Computed values

Within DFT-r2SCAN, RuW2Se4 (P-1, no. 2) is found to have an elastic stiffness constant C45 of 0.3 GPa, an elastic stiffness constant C46 of 0.0 GPa and an elastic stiffness constant C56 of -0.5 GPa.
SrCa3Te3S (Amm2, no. 38) was studied in vdW-DF-cx, where its average volume per atom equals 30.3 Å³ per atom.
Within r2SCAN shifted to the HSE06 gap + spin-orbit coupling, Tl3At2Br (Immm, no. 71) is found to have a n∞ of 2.71, a high-frequency dielectric constant ε∞ of 7.36, a 589 nm refractive index of 3.34, a long-wavelength birefringence of 0.030, a birefringence (λ = 589 nm) of 0.122 and an optical absorption edge at 1 μm⁻¹ (direct transitions only) of 1.66 eV.
Within RPA+ on HSE06's orbitals, diffusion of interstitial H in Ge (-1 charge state) (remark: The program warned of gap_may_close) is found to have a migration energy barrier for 3D percolation of 0.64 eV.
Ca3GaP3 (Pnma, no. 62) was studied in DFT-r2SCAN, where its n-type DOS effective mass equals 0.58 m_0, its effective density of states for electrons at room temperature equals 1.1e+19 per cm³, its splitting between the lowest and second-lowest conduction bands equals 0.03 eV, its hole mass equals 0.53 m_0, its hole DOS effective mass equals 0.69 m_0 and its effective DOS Nv (T = 300 K) equals 1.5e+19 per cm³.
Within DFT-PBEsol, Pb3Zr2SnO9 (P3m1, no. 156) is found to have a frequency of the lowest Γ-point optical mode (negative values denote imaginary frequencies) of 15.79 1/cm, an average high-frequency dielectric constant of 5.952, a mean long-wavelength refractive index of 2.440 and an optical anisotropy Δn (ne − no) of -0.043.
double perovskite Sr2CoNbO6(311) surface (Fm-3m, no. 225) (without spin polarization) was studied in r2SCAN+U (remark: may be polar), where its specific surface energy equals 2.13 J m-2.
Within DFT-r2SCAN, Ce4AuN4Br3 (Amm2, no. 38) is found to have an E_form of -1.73 eV atom⁻¹.
PdPtSbO6 (C2/c, no. 15) was studied in DFT-r2SCAN, where its average volume per atom equals 11.4 Å³ per atom.
Within DFT-r2SCAN, YCuGa (P-6m2) is found to have an ε″ (interband, 0.5 eV) of 44, an ε″ (interband, 0.75 eV) of 42, an ε″ (interband, 1 eV) of 31, an ε″ (interband, 1.25 eV) of 12, an ε″ (interband, 1.5 eV) of 16 and an ε″ (interband, 2 eV) of 13.
PbNbVO6 (P3, no. 143) was studied in DFT-r2SCAN, where its n-type DOS effective mass equals 8.7 m_0, its effective density of states for electrons at room temperature equals 6.4e+20 per cm³, its splitting between the lowest and second-lowest conduction bands equals 0.05 eV, its hole mass equals 1.1 m_0, its hole DOS effective mass equals 1.1 m_0 and its effective DOS Nv (T = 300 K) equals 2.9e+19 per cm³.
Within DFT-r2SCAN, La3TaO7 (P-1, no. 2) (temp. 600 K) is found to have an a-axis lattice thermal conductivity of 2.1 W m⁻¹ K⁻¹, a LTC along the b-axis of 1.9 W m⁻¹ K⁻¹ and a lattice thermal conductivity along [001] of 2.7 W m⁻¹ K⁻¹.
Within r2SCAN+U, Sr7CrTa4V4O24 (P2/c, no. 13) is found to have a bulk modulus of 176 GPa.
Ti2ZrVGe2 (P-4m2, no. 115) was studied in PBEsol+SOC, where its DOS within ~0.2 eV of EF equals 0.901 states/eV per atom.
Within r2SCAN with HSE06 band edges, an interstitial H atom in Li6Ho(BO3)3 (P21/c, no. 14) (under the most favorable growth conditions for the defect) is found to have a formation energy at the VBM for charge state +1 of -1.75 eV and a formation energy at the VBM for charge state -1 of 5.43 eV.
KNaAl2Sb8 (Pmn21, no. 31) (temperature: 600, carriers: electrons, doping: 19) was studied in strained cells' stresses (r2SCAN+rVV10), where its longitudinal (P-wave) modulus fed into AMSET equals 49 GPa.